Simulation summary

Ba-Au-Cd compound BaAu4Cd2 (space group I4/mmm) by r2SCAN meta-GGA -> magnetic moment per formula unit 0.00 μB
Th-Os-Be compound ThOsBe (space group P4/nmm) by r2SCAN+rVV10 -> total magnetization 0.00 μB per formula unit
nickel(II) metavanadate (space group P4_2/mnm) by r2SCAN+U -> net magnetic moment 0.00 μB per formula unit
WMnB (tungsten manganese boride) (space group Fmmm) by r2SCAN meta-GGA -> total magnetic moment 0.00 μB/formula unit
ScGaTi4Nb2O16 (space group P2) by r2SCAN meta-GGA -> total spin moment 0.00 μB/formula unit
RbKI (rubidium potassium iodide) (space group R3m) by vdW-DF-cx -> magnetic moment 0.00 μB/formula unit
K2CuAuCl6 (potassium copper gold chloride) (space group C2/m) by HSEsol -> total magnetization 0.00 μB per formula unit
Y-Th-Pd compound Y2ThPd (space group Pnma) by r2SCAN meta-GGA -> total magnetic moment 0.00 μB per formula unit
Sc2Al2C3 (space group R-3m) by r2SCAN meta-GGA -> magnetic moment 0.00 μB per formula unit
InAlN2 (space group Pna21) by HSEsol -> net moment 0.00 μB/formula unit
FeSb2O4 (space group P4_2/mbc) by AM05 (remark: in its own antiferromagnetic order) -> total magnetic moment 0.00 μB/formula unit
Pt-Al compound PtAl (space group P6_3/mmc) by GGA-PBE -> net magnetic moment 0.00 μB/formula unit
FeZrCl6 (iron zirconium chloride) (space group P-31c) by r2SCAN+U+rVV10 (remark: the magnetic order is undecided) -> net moment per formula unit 0.00 μB
TiMn2 (space group P63/mmc) by r2SCAN0 (remark: in its own antiferromagnetic order) -> magnetic moment 0.00 μB/formula unit
Li3Mg2IrO6 (lithium magnesium iridium oxide) (space group C2/m) by r2SCAN meta-GGA -> total spin moment 0.00 μB per formula unit
Ag7ZnMnGa7O8S8 (space group P1) by r2SCAN meta-GGA -> magnetic moment 0.00 μB per formula unit
CaAgAs (calcium silver arsenide) (space group P-62m) by HSE06 hybrid DFT -> magnetic moment 0.00 μB/formula unit
Ag2InGaTe2Se2 (space group C2) by r2SCAN meta-GGA -> net magnetic moment 0.00 μB/formula unit
barium fluorotitanate (space group R-3m) by r2SCAN+rVV10 -> net magnetic moment 0.00 μB/formula unit
SrFe2P4O14 (space group P-1) by r2SCAN meta-GGA -> total magnetic moment 0.00 μB per formula unit
Na-Th-Ni compound NaTh4Ni4 (space group Pmmn) by r2SCAN+rVV10 -> net moment 0.76 μB/formula unit
CsCl-type HfCo by GGA-PBE (remark: not the ground state; doubtful) -> total spin moment 0.80 μB/formula unit
Eu2O(OH)2 (space group P-3m1) by r2SCAN+rVV10 -> net magnetic moment 14.0 μB per formula unit
Tl2Cu2SnTe4 (thallium copper tin telluride) (space group Fmm2) by r2SCAN meta-GGA -> total spin moment 0.00 μB per formula unit
Zn3FeInO6 (zinc iron indium oxide) (space group R3m) by r2SCAN+U -> total spin moment 0.00 μB per formula unit
NiAl16Hf7O40 (space group P1) by r2SCAN0 -> total spin moment 4.00 μB/formula unit
La-Ru-Au compound La4RuAu (space group C2/c) by r2SCAN meta-GGA -> magnetic moment 0.27 μB/formula unit
TiCr2MnO8 (space group Cm) by N12 (remark: another spin order may be lower) -> total spin moment per formula unit 7.00 μB
CuCdF5 (copper cadmium fluoride) (space group C2/m) by HSE06 hybrid DFT (remark: doubtful: the run may have ended in a false, metastable or unconverged electronic or spin state; another spin order may be lower) -> total magnetic moment 1.00 μB/formula unit
Ni4ZnCdO8 (space group I-4) by GGA-PBEsol (remark: another spin order may be lower) -> total magnetic moment 3.93 μB per formula unit
In2VAsSe6 (space group P1) by r2SCAN+rVV10 (remark: the magnetic order is undecided) -> total magnetic moment 1.09 μB per formula unit
sodium tetrathiotantalate (space group P-42_1c) by r2SCAN+rVV10 -> net magnetic moment 0.00 μB/formula unit